formula; space group; case; method; lowest zone-center optical phonon frequency (negative if imaginary) [cm^-1]
As1 B5 P1 Sb3; R3m; +0.75% equibiaxial strain in (10-10); GGA-PBEsol; 69.18